First-principles data

Task: estimate the r²SCAN-L result for monoclinic GaCuO2 (C2, monoclinic) (ordered, space group C2) (remark: doubtful: it includes the strain energy of another functional's geometry).
Answer: energy relative to the ordered I-42d structure 53.72 meV/atom